DFT results

We ran r²SCAN on trigonal barium magnesium manganese hydride (BaMg2MnH8) [P-3m1] and found that its conduction-band effective mass parallel to the ab plane is 6.9 m_e and its electron effective mass m_e* along the c direction is 8.6 m_e.
We ran r²SCAN+U on triclinic NiV2(PO4)3 [P-1] and found that its electron effective mass at 10° from [10−1] is 8.5 m_e, its electron effective mass at 3° from [101] is 12 m_e and its effective electron mass at 10° to the b* axis is 21 m_e.
We ran r²SCAN+rVV10 on monoclinic cesium tantalum nickel sulfide (Cs3Ta2Ni3S8) [C2] and found that its effective electron mass in the b direction is 3.9 m_e and its electron effective mass at 11° from the normal to the bc plane is 17 m_e.
When orthorhombic cadmium gallium chloride (CdGa2Cl4) [Pbam] is calculated with r²SCAN+rVV10, the electron effective mass m_e* along the c direction is 0.33 m_e, the m_e*[100] is 0.77 m_e and the effective electron mass in the b direction is 8.9 m_e.
We ran r²SCAN+rVV10 on monoclinic potassium plutonium zirconium selenide (K2Pu2ZrSe6) [C2/m] and found that its effective electron mass in the b direction is 2.5 m_e and its m_e*[100] is 5.6 m_e.
When triclinic C10H20O2Si [P-1] is calculated with r²SCAN+rVV10, the electron effective mass at 17° from [101] is 1.1 m_e, the electron effective mass at 26° from [10−1] is 1.4 m_e and the effective electron mass at 11° to the b* axis is 2.5 m_e.
When monoclinic copper palladium fluoride (Cu2PdF6) [C2/c] is calculated with r²SCAN, the effective electron mass in the b direction is 4.0 m_e, the electron effective mass at 7° from the normal to the bc plane is 4.3 m_e and the conduction-band effective mass at 7° from the c axis is 16 m_e.
We ran r²SCAN+U on monoclinic LaCuZnFeO6 [Pc] and found that its electron effective mass at 18° from [101] is 0.97 m_e, its effective electron mass in the b direction is 1.5 m_e and its electron effective mass at 18° from [10−1] is 2.2 m_e.
When orthorhombic BaSrOTe [Cmcm] is calculated with r²SCAN+rVV10, the electron effective mass m_e* along the c direction is 0.64 m_e, the effective electron mass in the b direction is 0.75 m_e and the m_e*[100] is 1.4 m_e.
When triclinic copper molybdenum fluoride (CuMoF6) [P-1] is calculated with r²SCAN+U, the conduction-band effective mass at 43° from the c axis is 6.4 m_e, the effective electron mass at 9° to the b* axis is 11 m_e and the electron effective mass at 45° from the a axis is 46 m_e.
When rhombohedral scandium zirconium oxide (Sc2Zr5O13) [R3] is calculated with r²SCAN, the conduction-band effective mass parallel to the ab plane is 4.6 m_e and the electron effective mass m_e* along the c direction is 4.8 m_e.
We ran r²SCAN on Ac4O2Se3F2 [P-3m1] and found that its conduction-band effective mass parallel to the ab plane is 0.63 m_e and its electron effective mass m_e* along the c direction is 0.61 m_e.
When monoclinic La2(HPO3)3·H2O [C2/c] is calculated with r²SCAN, the conduction-band effective mass at 2° from the c axis is 36 m_e.
When tetragonal thallium barium niobium oxide (TlBa2Nb3O10) [P4/mmm] is calculated with r²SCAN, the conduction-band effective mass parallel to the ab plane is 0.30 m_e.